{"compound": "Cr1 V5", "space_group": "P6₃/mmc", "method": "r²SCAN+rVV10", "cell volume [Å³]": 158.4, "number of atoms in the cell": 12, "volume per atom [Å³]": 13.20}
{"compound": "Ag1 Cu1 Ga1 Sc1", "space_group": "F-43m", "method": "r²SCAN+rVV10", "conventional cell volume [Å³]": 253.6, "number of atoms in the cell": 16, "volume per atom [Å³]": 15.85}
{"compound": "Fe7 O32 P8 Sc1", "space_group": "P1", "method": "r²SCAN+U", "volume of the conventional unit cell [Å³]": 776.6, "number of atoms in the cell": 48}
{"compound": "As2 Sr3", "space_group": "R-3c", "method": "SCAN", "unit cell volume (hexagonal axes, Z = 6) [Å³]": 1103}
{"compound": "beta-Sr2SiO4", "space_group": "P21/c", "method": "r2SCAN meta-GGA", "volume of the conventional unit cell (28 atoms) [Å³]": 391.4, "volume per atom [Å³]": 13.98}
{"compound": "AgGa2As", "space_group": "Cmc21", "method": "r²SCAN+rVV10", "conventional cell volume (Z = 24) [Å³]": 1939, "volume per atom [Å³]": 20.20}
{"compound": "Ga1 Gd1 Ni2", "space_group": "Pnma", "method": "r2SCAN meta-GGA", "cell volume V (16 atoms) [Å³]": 258.1}
{"compound": "Li8 Mn4 O11", "space_group": "P1", "method": "r2SCAN meta-GGA", "unit cell volume [Å³]": 199.2, "number of formula units Z": 1}
{"compound": "Be1 Mg1 O2", "space_group": "Pmn2₁", "method": "r2SCAN meta-GGA", "cell volume V [Å³]": 649.6, "number of atoms in the cell": 80}
{"compound": "Al1 As1 In1 Sb1", "space_group": "Pmm2", "method": "PET-OMat-S (machine-learned potential)", "volume of the unit cell [Å³]": 118.7, "number of formula units Z": 1}
{"compound": "Ba1 K2 Nb3 O9", "space_group": "P4/mmm", "method": "r2SCAN meta-GGA", "unit cell volume [Å³]": 197.0, "number of formula units Z": 1, "volume per atom [Å³]": 13.13}
{"compound": "Ge1 Mo1", "space_group": "P2₁3", "method": "PET-OMAD-S (machine-learned potential)", "volume of the conventional unit cell (8 atoms) [Å³]": 120.8}
{"compound": "Bi2 S3", "space_group": "R-3c", "method": "HSE06 hybrid DFT", "cell volume (hexagonal axes) [Å³]": 835.4, "number of atoms in the cell": 30}
{"compound": "NbWCl6F2", "space_group": "Imm2", "method": "r²SCAN+rVV10", "unit cell volume (Z = 2) [Å³]": 469.6}
{"compound": "Ca3 Ga1 N1", "space_group": "Pm-3m", "method": "r2SCAN meta-GGA", "cell volume (Z = 1) [Å³]": 114.2}
{"compound": "CaMg2Au3", "space_group": "P4/mmm", "method": "PET-OMat-S (machine-learned potential)", "cell volume V [Å³]": 119.8, "number of atoms in the cell": 6}
{"compound": "Bi3SbS3Te3", "space_group": "Pm", "method": "r²SCAN+rVV10", "unit cell volume (10 atoms) [Å³]": 301.5, "volume per atom [Å³]": 30.15}
{"compound": "Cd1 Mn1 Se1 Te1", "space_group": "P3m1", "method": "GGA-PBE", "volume of the conventional unit cell [Å³]": 96.94, "number of atoms in the cell": 4, "volume per atom [Å³]": 24.23}
{"compound": "Al4 As8 Ga5 Sb1", "space_group": "Imm2", "method": "HSE06 hybrid DFT", "unit cell volume (36 atoms) [Å³]": 847.8}
{"compound": "Ba1 Fe1 La1 O4", "space_group": "I4mm", "method": "HSE06 hybrid DFT", "volume of the unit cell [Å³]": 205.1, "number of formula units Z": 2}
{"compound": "tetragonal GdC₂", "method": "RPBE", "unit cell volume [Å³]": 90.18, "number of atoms in the cell": 6}
{"compound": "Ca6GaSiN2", "space_group": "Fm-3m", "method": "r2SCAN meta-GGA", "conventional cell volume [Å³]": 894.4, "number of formula units Z": 4}
{"compound": "Mg2 Se1 Te1", "space_group": "P4/mmm", "method": "PET-OMat-S (machine-learned potential)", "volume of the unit cell [Å³]": 95.72, "number of formula units Z": 1, "volume per atom [Å³]": 23.93}
{"compound": "HfTi2O6", "space_group": "C2/m", "method": "r2SCAN meta-GGA", "unit-cell volume [Å³]": 206.2, "number of atoms in the cell": 18}